Simulation summary

r2SCAN+rVV10 predicts that the thallium praseodymium telluride TlPrTe₂ in R-3m, no. 166 (remark: without LO-TO splitting) has a highest Γ-point phonon frequency of 142 1/cm. r2SCAN+rVV10 predicts that Y2HfGeTe6 in C2/m (remark: without LO-TO splitting) has a highest Γ-point phonon frequency of 186 1/cm. MACE-MPA-0 (machine-learned potential) gives Ba1 O7 Te2 Zn1 in Ama2, no. 40 (ε_biax = -3% in the (001) plane) (remark: without LO-TO splitting) a highest Γ-point phonon frequency of 765 1/cm. HSE06 predicts that the scandium zirconium nitride ScZr₃N in Pm-3m, no. 221 (remark: without LO-TO splitting) has a highest Γ-point phonon frequency of 474 1/cm.